Q: What does r2SCAN+rVV10 give for W4Se5Te3 in P3m1?
A: The unit cell volume is 269.1 Å³ and the number of atoms in the cell is 12.

Task: estimate the r2SCAN+rVV10 result for MnFeTe2 in Pna21.
Answer: conventional cell volume 469.4 Å³, number of atoms in the cell 16 and volume per atom 29.34 Å³

Q: What does r²SCAN give for Ag2HgSiSe4 in I-42m?
A: The unit cell volume is 413.9 Å³ and the number of atoms in the cell is 16.

Task: estimate the LDA result for LuAuAg in I4mm.
Answer: unit cell volume (Z = 2) 112.6 Å³

Q: What does PBEsol give for CoSn2 in I4/mcm?
A: The volume of the conventional unit cell is 212.4 Å³, the number of atoms in the cell is 12 and the volume per atom is 17.70 Å³.

Task: estimate the r²SCAN result for CaCuZn2 in Cmcm.
Answer: unit-cell volume 294.7 Å³, number of formula units Z 4 and volume per atom 18.42 Å³

Q: What does PBEsol give for UIrGa5 in P4/mmm?
A: The unit cell volume (Z = 1) is 122.9 Å³.

Q: What does PBEsol give for TaAl in P4/mmm?
A: The unit cell volume (Z = 1) is 32.83 Å³ and the volume per atom is 16.41 Å³.

Task: estimate the GFN1-xTB (tight binding) result for NbMoSe4 in P-6m2.
Answer: cell volume (Z = 1) 112.7 Å³

Q: What does Stillinger-Weber (force field) give for Zn3CdHg2S6 in P1?
A: The unit cell volume (12 atoms) is 267.5 Å³.

Task: estimate the r2SCAN+rVV10 result for Na3Mn3BiP2 in Pmmn.
Answer: cell volume V (18 atoms) 373.3 Å³

Q: What does PBE give for AgLaO2 in R-3m?
A: The unit cell volume (hexagonal axes, Z = 3) is 236.9 Å³ and the volume per atom is 19.74 Å³.

Task: estimate the SevenNet-l3i5 (machine-learned potential) result for Nb2Ni7 in C2/m.
Answer: unit cell volume (Z = 2) 219.0 Å³

Q: What does r²SCAN give for Zr5TiSn2 in Pm?
A: The cell volume V is 173.9 Å³ and the number of formula units Z is 1.

Q: What does r²SCAN give for SrScCuTe3 in P21/m?
A: The unit-cell volume (Z = 2) is 348.9 Å³.

Task: estimate the optB88-vdW result for titanium aluminum carbide 312 MAX phase.
Answer: unit cell volume 152.9 Å³ and number of atoms in the cell 12

Task: estimate the HSE12 result for Ca4Ir4Ga2SiGe in I4mm.
Answer: cell volume 493.8 Å³ and number of formula units Z 2

Q: What does HSE06 give for Cr3PtN in Pm-3m?
A: The conventional cell volume is 54.53 Å³ and the number of formula units Z is 1.

Q: What does r²SCAN give for TlAgAuS2 in P2/c?
A: The unit cell volume (Z = 2) is 236.3 Å³.

Q: What does r²SCAN give for Ba2Ag2Bi2SeS5 in Pm?
A: The cell volume V is 322.1 Å³ and the number of formula units Z is 1.

Q: What does PBEsol give for RbNaMg2P2 in P4mm?
A: The unit cell volume is 147.1 Å³ and the number of atoms in the cell is 6.

Task: estimate the r²SCAN result for Nb5N2 in P-1.
Answer: cell volume V 896.5 Å³, number of formula units Z 9 and volume per atom 14.23 Å³

Task: estimate the r²SCAN result for La2ScNiPt2C4 in Pm.
Answer: unit cell volume (80 atoms) 1313 Å³

Q: What does HSE06 give for MnCoAl in I4mm (remark: doubtful)?
A: The volume of the conventional unit cell is 80.61 Å³ and the number of atoms in the cell is 6.